Q: What does r2SCAN+U give for an orthorhombic Ru₂CoBa₃O₉(001) slab in Cmcm (terminated by half a layer of Co over BaO₃)?
A: The local moment on the cobalt atoms nearest the surface is 2.33 Bohr magnetons and the local moment on the ruthenium atoms nearest the surface is 1.29 Bohr magnetons.